Q: What does PBEsol give for the V(001) surface (space group Fd3̄m, cubic) (t_film = 8.0 Å)?
A: The work function Φ is 3.63 eV.
As measured, V (bcc, Im-3m) has a work function of 4.3 eV (photoelectric emission).